With r2SCAN, we obtain for tetragonal Pt5LaCaGe2 (P4/mmm) a main component V_zz of the EFG tensor at Ca of -1.98 ×10²¹ V/m², an EFG asymmetry (Ca) of 0.00, a magnitude of C_Q(Ca) of 1.95 MHz, a highest pure quadrupole resonance frequency of calcium of 0.418 MHz, a main component V_zz of the EFG tensor at Ge of 4.22 ×10²¹ V/m² and an EFG asymmetry (Ge) of 0.00. With r2SCAN with HSE06 band edges, we obtain for the point defect Sb(Sn) in olivine-type SnMg2S4 a (1+/0) CTL above the VBM of 1.92 eV, a (1+/0) CTL below the CBM of 1.32 eV, a (0/1−) CTL above the VBM of 2.25 eV and a (0/1−) CTL below the CBM of 0.99 eV.